Computed values

At the r2SCAN+rVV10 level, NbNi2Pd in I4/mmm shows a net magnetisation of 0.00 μB per formula unit.
According to DFT-r2SCAN, monoclinic MnO(SeO4) in C2/c, No. 15 has a total spin moment of 0.00 μB/formula unit.
At the DFT-r2SCAN level, rhombohedral silver manganese tin sulfide (AgMn3Sn2S8) in R3m, No. 160 shows a total magnetic moment of 0.00 μB per formula unit.
According to DFT-r2SCAN, triclinic BaAlSi5O2N7 in P1, No. 1 has a magnetic moment of 0.00 μB/formula unit.
According to r2SCAN+rVV10, tetragonal Ga2SbP in P-4m2, No. 115 has a total spin moment per formula unit of 0.00 μB.
According to DFT-r2SCAN, triclinic barium zinc titanium oxide (BaZnTiO4) in P1, No. 1 has a net magnetic moment of 0.00 μB/formula unit.
According to DFT-HSE06, triclinic lithium indium molybdenum oxide (Li11InMo6O24) in P1, No. 1 has a magnetic moment of 0.00 μB/formula unit.
According to r2SCAN+rVV10, orthorhombic RbGeBr3 in Pmc21, No. 26 has a net moment per formula unit of 0.00 μB.
According to PBE+U, trigonal mercury manganese gallium fluoride (HgMnGaF6) in P321, No. 150 (remark: another spin order may be lower) has a total spin moment of 4.90 μB per formula unit.
According to DFT-HSE06, triclinic lead platinum zirconium oxide (Pb16PtZr16O47) in P1, No. 1 has a net magnetisation of 0.00 μB per formula unit.
At the PBE+U level, BaCoO2 in P3121 shows a net moment per formula unit of 0.00 μB.
According to DFT-PBEsol, tetragonal thallium manganese tin selenide (Tl2MnSnSe4) in I-42m, No. 121 has a net magnetic moment of 0.00 μB per formula unit.